Computed values

- monoclinic Zn₁₁CuLa in C2/m, #12: r2SCAN meta-GGA bulk elastic modulus 92 GPa